Calculated properties

With r2SCAN shifted to the HSE06 gap, we obtain for Na4Zr2TiO4(CO3)4 (space group C2/c) a refractive index along the b axis at 589 nm of 1.78, a refractive index (589 nm, 24° from c) of 1.78 and an index of refraction at 589 nm along a principal axis tilted 19° from a of 1.88. Calculations on yttrium copper oxide (YCu2O4) (space group #88) with r2SCAN shifted to the HSE06 gap yield an ordinary refractive index at 589 nm of 3.33 and a refractive index n in the crystallographic c direction at λ = 589 nm of 3.96. Calculations on rubidium lanthanum uranium telluride (Rb2LaUTe4) (space group #10) with r2SCAN+rVV10 shifted to the HSE06 gap yield a refractive index (589 nm, 9° from c) of 2.30, a refractive index along the b axis at 589 nm of 2.34 and a 589 nm index of refraction with vibration direction approximately normal to (100) of 2.34. Calculations on C14H12ClN5 (space group #2) with r2SCAN+rVV10 shifted to the HSE06 gap yield an index of refraction at 589 nm almost perpendicular to the ab-plane of 1.76, a refractive index at 589 nm in a direction 41° from the b axis of 1.89 and an index of refraction at 589 nm along a principal axis tilted 45° from a of 1.94. With r2SCAN+rVV10 shifted to the HSE06 gap, we obtain for Na2SnGeCl6 (space group R3) an ordinary refractive index at 589 nm of 1.89 and a refractive index n in the crystallographic c direction at λ = 589 nm of 1.87. With r2SCAN shifted to the HSE06 gap, we obtain for magnesium scandium protactinium sulfide (Mg2ScPaS6) (space group #146) an ordinary refractive index at 589 nm of 2.65 and a refractive index n in the crystallographic c direction at λ = 589 nm of 2.68. Calculations on barium tin telluride (BaSn5Te6) (space group #12) with r2SCAN+rVV10 shifted to the HSE06 gap yield a refractive index (589 nm, 29° from c) of 4.14, an index of refraction at 589 nm along a principal axis tilted 49° from a of 5.62 and a refractive index along the b axis at 589 nm of 5.62. With r2SCAN+rVV10 shifted to the HSE06 gap, we obtain for C7H7NO3 (space group P-1) a refractive index at 589 nm in a direction 26° from the b axis of 1.54, an index of refraction at 589 nm along a principal axis tilted 44° from a of 1.99 and a refractive index (589 nm, 38° from c) of 2.28. With r2SCAN shifted to the HSE06 gap, we obtain for sodium calcium lanthanum sulfide (NaCa2LaS4) (space group #10) an index of refraction at 589 nm along a principal axis tilted 40° from a of 2.27, a refractive index along the b axis at 589 nm of 2.29 and a refractive index (589 nm, 22° from c) of 2.35. Calculations on Ni2Mn3O8 (space group C2/m) with r2SCAN+U shifted to the HSE06 gap yield an index of refraction at 589 nm along a principal axis tilted 6° from a of 2.51, an index of refraction at 589 nm almost perpendicular to the ab-plane of 2.66 and a refractive index along the b axis at 589 nm of 2.68. With r2SCAN+rVV10 shifted to the HSE06 gap, we obtain for SnF4 (space group Ccce) a real part of the refractive index for E ∥ a at 589 nm of 1.60, a refractive index along the b axis at 589 nm of 1.54 and a refractive index n in the crystallographic c direction at λ = 589 nm of 1.61. Calculations on Cm2MoN4 (space group #70) with r2SCAN shifted to the HSE06 gap yield a real part of the refractive index for E ∥ a at 589 nm of 3.13, a refractive index along the b axis at 589 nm of 3.14 and a refractive index n in the crystallographic c direction at λ = 589 nm of 3.02.